Calculated properties

1. scheelite-type LuVO4 (space group I41/a): HSE06 hybrid DFT calculated band-gap energy 4.18 eV; vs expt.: LuVO4 (I41/amd): band gap = 3.8 eV (single crystal)
2. monoclinic ordered Ga0.75Al0.25N (space group Cm, No. 8): DFT (PBEsol) frequency of the lowest Γ-point optical mode (negative values denote imaginary frequencies) 108.9 cm^-1
3. rhombohedral ordered Hf0.25Zr0.75S2 (space group R-3m, No. 166), nanosheet, 1L: r²SCAN+D3(BJ) cleavage energy E_cl 0.31 J m-2
4. orthorhombic TaInBi2O7 (space group Imma, No. 74): G0W0 with spin-orbit coupling calculated band-gap energy 3.07 eV; vs expt.: TaInBi2O7 (Fd-3m): band gap = 2.81 eV
5. Ru2Si3 (space group P-3m1): SCAN near-Fermi-level density of states (DOS, window half-width ≈ 0.2 eV) 0.503 states/eV per atom
6. rhombohedral InTe (space group R-3m, No. 166), I_Te center: r²SCAN+rVV10 with HSE06 band edges (remark: further charges may be stable) emission linewidth at 300 K for hole capture by the -1 charge state 0.31 eV
7. orthorhombic ZnSr2S3 (space group Pnma, No. 62), Sr_Zn center: r²SCAN with HSE06 band edges ZPL energy for electron capture by the +1 charge state 3.05 eV, E_rel (e⁻ capture at q = +1) 0.95 eV, average vibrational quantum for electron capture by a centre of charge +1 26 meV, lower-bound estimate of the Huang–Rhys parameter S for electron trapping in charge state +1 36.4, classical barrier height E_b for radiationless electron capture at defect charge +1 1.16 eV, emission peak energy for radiative electron capture in charge state +1 2.10 eV
8. Tl2CdInCl5 (space group Immm): r²SCAN+rVV10 V/N 30.4 Å³ per atom
9. amorphous Y0.9Si0.1O1.33N0.15/GaN stack: r²SCAN with hybrid band edges (remark: a learned potential made the glass) ΔE_v (GaN relative to Y0.9Si0.1O1.33N0.15) 0.034 eV
10. monoclinic TiMg3BaN4 (space group Cm, No. 8), Ti_Mg center, Wyckoff 2a (0.65, 0, 0.83), at the chemical potential limit that most favors the defect: r²SCAN with HSE06 band edges E_form at the VBM (q = +2) -3.64 eV, E_form at the VBM (q = +1) -1.20 eV, E_form at the VBM (q = 0) 2.04 eV, E_form at the VBM (q = -2) 9.00 eV
11. orthorhombic CaK2Cl4 (space group Pbam, No. 55): r²SCAN+rVV10 distance to the convex hull 1 meV/atom, cohesive energy per atom 3.86 eV/atom, ρ_calc 2.14 g/cm^3
12. monoclinic NbSeS4 (space group C2/c, No. 15): rSCAN near-Fermi-level density of states (DOS, window half-width ≈ 0.4 eV) 0.315 states/eV per atom
13. tetragonal InRh4Ca2Sb3 (space group P-4m2, No. 115): r2SCAN meta-GGA calculated E_gap with SO coupling 0.00 eV
14. orthorhombic ZnLa2Si3 (space group Fmmm, No. 69): r2SCAN meta-GGA real part of the dielectric function at 633 nm 0.74, imaginary permittivity ε″ at 633 nm 13
15. orthorhombic VNb2Ge6 (space group C222, No. 21): r2SCAN meta-GGA plasma energy 2.26 eV, Fermi-surface rms average of v_F 2.93 ×10⁵ m/s, ρ_0 × λ 31.3 ×10⁻¹⁶ Ω m², minimum plasma frequency 2.05 eV, largest intraband plasma frequency 2.38 eV, ρλ along the most favorable axis 29.1 ×10⁻¹⁶ Ω m²
16. hexagonal Ta4PdS8 (space group P6_3/mmc, No. 194): r2SCAN meta-GGA (remark: metallic, and in good metals electrons carry most of the heat) bulk-to-shear modulus ratio 1.94, longitudinal speed of sound 4.23 km s⁻¹, v_t 2.34 km s⁻¹, mean acoustic wave velocity 2.60 km s⁻¹, Debye temperature (Θ_D) 293 K, minimum lattice thermal conductivity κ_min 0.71 W/mK